CuTa (space group P4/nmm) by DFT (r2SCAN) -> unit cell volume (Z = 2) 60.20 Å³
Hf3In2Ga3 (space group P-6m2) by DFT (PBE) -> unit cell volume 166.8 Å³, number of atoms in the cell 8